Computed values

Sr2RhPtGa4 (space group Amm2) by r²SCAN (remark: metallic, and in good metals electrons carry most of the heat) → B/G 2.22, speed of sound (longitudinal) 3.72 km/s, shear sound velocity 1.97 km/s, average sound velocity 2.20 km/s, characteristic Debye temperature Θ 236 K, κ_L,min 0.55 W m⁻¹ K⁻¹
P42/mnm MoO2(001) on Fm-3m Cu(100) by r2SCAN+rVV10 → work per unit area to separate the interface into two free surfaces 1.79 J/m², closest atomic contact across the interface 1.97 Å, junction contact potential -0.0465 eV
tetragonal Ca2CuAu3Sn4 (space group P-4m2, tetragonal), 119Sn nuclear gamma resonance (NGR) spectrum by r²SCAN → average isomer shift relative to CaSnO3 or SnO2 1.95 mm/s
cubic Fr2RbYF6 (space group Fm-3m, cubic) by r²SCAN → electric field gradient V_zz at Fr 0.00 ×10²¹ V/m², electric field gradient V_zz at Rb 0.00 ×10²¹ V/m², electric field gradient V_zz at Y 0.00 ×10²¹ V/m², electric field gradient V_zz at F -0.26 ×10²¹ V/m², asymmetry parameter of the electric field gradient at F 0.00